First-principles data

CuMgVO₄ (No. 63) by DD-r2SCANH with spin-orbit coupling => lowest direct band-to-band transition energy minus band gap in DD-r2SCANH 0.19 eV
Mg4ZnSe5 (R3m) by DD-r2SCANH with spin-orbit coupling => lowest direct band-to-band transition energy minus band gap in DD-r2SCANH 0.00 eV
defect chalcopyrite HgAl₂S₄ by DD-r2SCANH with spin-orbit coupling => lowest direct band-to-band transition energy minus band gap in DD-r2SCANH 0.09 eV
TlLuS2 (R-3m) by DD-r2SCANH with spin-orbit coupling => lowest direct band-to-band transition energy minus band gap in DD-r2SCANH 1.54 eV